{"formula": "cubic BaO (100)/cubic InSb (110) interface", "xc": "r2SCAN+rVV10", "ideal work of separation (W_sep) [J/m^2]": 0.510, "shortest interatomic distance across the interface [Å]": 2.13, "interface dipole potential [eV]": -2.38}
{"formula": "Mn₂Ni", "sg": "Immm, orthorhombic", "case": "elements: metals", "xc": "DFT (r2SCAN)", "formation energy E_f of the most favorable swap defect between two different elements [eV]": 0.83}
{"formula": "Zr₂FeCo₃", "sg": "R-3m, rhombohedral", "xc": "DFT (r2SCAN)", "ħω_p [eV]": 3.11, "rms band velocity at the Fermi level [×10⁵ m/s]": 2.77, "interconnect figure of merit ρλ [×10⁻¹⁶ Ω m²]": 15.6, "lowest plasma frequency ω_p [eV]": 3.01, "maximum plasma frequency [eV]": 3.31, "best-axis ρλ [×10⁻¹⁶ Ω m²]": 13.7}
{"formula": "SrGaSbO", "sg": "P63mc", "case": "(10-11) surface, ending in O over Sr and, on the other side, ending in Ga over Sb", "xc": "DFT (r2SCAN)", "averaged surface energy E_surf [J/m^2]": 0.73, "mean surface stress (f_xx + f_yy)/2 (tension positive) [N/m]": -0.4}
{"formula": "Hg1212 (Hg1212)", "xc": "DFT (r2SCAN)", "incompressibility [GPa]": 88, "lab value": "Ba2CaCu2HgO6 (Hg-1212, P4/mmm): bulk modulus = 84 GPa (optimally doped)"}
{"formula": "Sr2AlNbO6", "sg": "Fm-3m", "case": "Sr migration by the interstitial mechanism, charge: 2, path: the easiest", "xc": "r2SCAN on a learned potential's paths", "migration energy [eV]": 1.43}
{"formula": "monoclinic Ir₄Si₅ (001)/hexagonal NbSe₂ (0001) interface", "xc": "r2SCAN+rVV10", "ideal work of separation (W_sep) [J/m^2]": 1.89, "shortest interatomic distance across the interface [Å]": 2.28, "junction contact potential [eV]": -1.30}
{"formula": "Ba₂Sc₂O₅", "sg": "P4/mmm, tetragonal", "xc": "B3LYP", "cell volume per atom [Å3/atom]": 16.1}
{"formula": "CaSc2Rh3", "sg": "P4/mmm", "xc": "PET-OMat-S (machine-learned potential)", "lowest zone-centre optic mode frequency (negative when imaginary) [cm⁻¹]": 79.34}
{"formula": "barium hexafluorophosphate (Ba(PF₆)₂)", "sg": "P-4m2, tetragonal", "xc": "r2SCAN+rVV10", "cell volume per atom [Å3/atom]": 14.7}
{"formula": "TiPt6Sn", "sg": "P4/mmm", "xc": "DFT (r2SCAN)", "density of states at the Fermi energy including spin-orbit interaction [per eV per atom]": 0.29}
{"formula": "Zr₃Ir₂CuZnGa₂", "sg": "Amm2, orthorhombic", "xc": "DFT (r2SCAN)", "ΔE_f [eV/atom]": -0.75}
{"formula": "CaPt", "sg": "P6₃/mmc, hexagonal", "xc": "DFT (r2SCAN)", "Pt 5d PDOS per atom integrated over occupied states": 9.5, "Pt 5d-band center vs. E_F (occupied states) [eV]": -2.86}
{"formula": "KOs(PO₄)₂", "sg": "R-3, rhombohedral", "xc": "DFT (r2SCAN)", "magnetic moment per atom [μB per atom]": 0.00}
{"formula": "LaIrGeP", "sg": "P4/nmm, tetragonal", "xc": "DFT (r2SCAN)", "width of the photon-energy range with hyperbolic dispersion [eV]": 0.00, "mean imaginary part of the interband dielectric function from 800 to 2500 nm": 5.1}
{"formula": "Ti₄ZnGeC₂", "sg": "P-6m2, hexagonal", "xc": "DFT (r2SCAN)", "volume-specific absorption cross-section σ_abs/V of a small sphere in H₂O (400–700 nm) [μm²/μm³]": 15, "volume-specific absorption cross-section σ_abs/V of a small sphere in H₂O (700–1350 nm) [μm²/μm³]": 6.0}